DFT results

compound & symmetry & functional & result \\
\hline
TiNbMnRh & P4mm, No. 99 & r2SCAN meta-GGA & energy above hull 89 meV/atom; cohesive energy 5.31 eV/atom; states at Fermi level 0.45 per eV per atom; unenhanced Sommerfeld coefficient 4.28 mJ/(mol K²); density 8.11 g/cm³ \\
K2Hg2Bi & Immm, No. 71 & r2SCAN+rVV10 & energy above hull 13 meV/atom; cohesive energy 1.54 eV/atom; states at Fermi level 0.27 per eV per atom; unenhanced Sommerfeld coefficient 3.15 mJ/(mol K²); density 6.85 g/cm³; formation energy with spin-orbit coupling -0.380 eV/atom \\
CaMgPt2Al & I-4m2, No. 119 & r2SCAN meta-GGA & energy above hull 35 meV/atom; cohesive energy 4.72 eV/atom; states at Fermi level 0.37 per eV per atom; unenhanced Sommerfeld coefficient 4.35 mJ/(mol K²); density 8.22 g/cm³; formation energy with spin-orbit coupling -0.944 eV/atom \\
Mg6PtAg & R-3m, No. 166 & r2SCAN meta-GGA & energy above hull 70 meV/atom; cohesive energy 2.66 eV/atom; states at Fermi level 0.28 per eV per atom; unenhanced Sommerfeld coefficient 5.28 mJ/(mol K²); density 5.07 g/cm³; formation energy with spin-orbit coupling -0.297 eV/atom \\
ordered Hf0.75Ti0.25N & Pm-3m, No. 221 & r2SCAN meta-GGA & energy above hull 42 meV/atom; cohesive energy 7.25 eV/atom; states at Fermi level 0.35 per eV per atom; unenhanced Sommerfeld coefficient 1.64 mJ/(mol K²); density 11.89 g/cm³; formation energy with spin-orbit coupling -1.878 eV/atom \\
Sc5Ge2Te2 & Cmce, No. 64 & r2SCAN meta-GGA & energy above hull 30 meV/atom; cohesive energy 4.70 eV/atom; states at Fermi level 0.68 per eV per atom; unenhanced Sommerfeld coefficient 14.40 mJ/(mol K²); density 5.25 g/cm³; formation energy with spin-orbit coupling -1.094 eV/atom \\
Pt3Ag3Au & P6_3/m, No. 176 & r2SCAN meta-GGA & energy above hull 68 meV/atom; cohesive energy 4.16 eV/atom; states at Fermi level 0.42 per eV per atom; unenhanced Sommerfeld coefficient 6.93 mJ/(mol K²); density 16.05 g/cm³; formation energy with spin-orbit coupling 0.005 eV/atom \\
TiVSb & I4/mmm, No. 139 & r2SCAN meta-GGA & energy above hull 15 meV/atom; cohesive energy 4.39 eV/atom; states at Fermi level 0.62 per eV per atom; unenhanced Sommerfeld coefficient 4.38 mJ/(mol K²); density 6.82 g/cm³; formation energy with spin-orbit coupling -0.421 eV/atom \\